Calculated properties

Task: estimate the DD-RSH-CAM result for O at the P position (O_P) in beta-CdP2 (space group P43212) (8b site (0.02, 0.02, 0.63)).
Answer: transition level above valence band (+1/-1) 1.18 eV and transition level below conduction band (+1/-1) 1.02 eV

Task: estimate the HSE06 result for interstitial Nb in CuNbO3 (space group C2/m) (remark: further charges may be stable).
Answer: transition level above valence band (+5/+4) 0.30 eV, transition level below conduction band (+5/+4) 1.90 eV, transition level above valence band (+4/+3) 0.81 eV, transition level below conduction band (+4/+3) 1.39 eV, transition level above valence band (+3/+2) 1.13 eV and transition level below conduction band (+3/+2) 1.08 eV

Q: What does DD-RSH-CAM give for an O interstitial (O_i) in trigonal SrAs2O6 (space group P-31m)?
A: The transition level above valence band (+2/+1) is 2.26 eV, the transition level below conduction band (+2/+1) is 5.35 eV, the transition level above valence band (+1/0) is 3.41 eV, the transition level below conduction band (+1/0) is 4.20 eV, the transition level above valence band (0/-2) is 5.96 eV and the transition level below conduction band (0/-2) is 1.65 eV.

Q: What does HSE06 give for an As antisite on the Al site (As_Al) in orthorhombic Sr3AlAs3 (space group Cmce)?
A: The transition level above valence band (+2/+1) is 0.45 eV, the transition level below conduction band (+2/+1) is 1.14 eV, the transition level above valence band (+1/0) is 0.69 eV, the transition level below conduction band (+1/0) is 0.89 eV, the transition level above valence band (0/-1) is 1.26 eV and the transition level below conduction band (0/-1) is 0.32 eV.